Simulation summary

r²SCAN gives the (10-15) facet of B4 C3 Ti3 W2 in P-6m2 an E_surf of 3.24 J/m^2. HSE06 predicts that Cs3AuGe4 in Pmmn has a computed smallest direct band-gap energy Eg,dir of 1.45 eV, a computed band gap with SOC of 1.24 eV and a computed minimum vertical band gap in the presence of SOC of 1.35 eV. r²SCAN predicts that the (107) facet of Bi2 Ca1 F10 Sr6 in I4/mmm has an E_surf of 0.53 J/m^2. r²SCAN predicts that Ba3 Mg2 Sn9 in Immm has a density of states at the Fermi energy of 0.33 per eV per atom.